Simulation summary

monoclinic PbTcO<sub>4</sub>I in C2/m was studied in r2SCAN+rVV10, where its Pb-site V<sub>zz</sub> equals 20.4 ×10²¹ V/m², its electric field gradient asymmetry η at the lead nucleus equals 0.82, its Tc-site V<sub>zz</sub> equals 1.57 ×10²¹ V/m², its electric field gradient asymmetry η at the technetium nucleus equals 0.58, its magnitude of e²qQ/h at the Tc site equals 4.91 MHz and its highest ν<sub>NQR</sub>(Tc) equals 0.795 MHz. Within r2SCAN, spinel CuCrTiS<sub>4</sub> in Imma is found to have a V/N of 18 Å³ per atom. Within r2SCAN+rVV10, rhombohedral Ca<sub>2</sub>TeSe in R-3m is found to have a Pugh ratio (K/G) of 1.48, a longitudinal speed of sound of 4.65 km s⁻¹, a shear sound velocity of 2.77 km s⁻¹, an average acoustic velocity of 3.07 km s⁻¹, a θ<sub>D</sub> of 298 K and a κ<sub>ph</sub>,min of 0.60 W/mK. orthorhombic LaGaSnGe in Pmmm was studied in r2SCAN, where its width of the hyperbolic region equals 0.00 eV and its mean ε2 over 800–2500 nm (interband only, no Drude term) equals 55.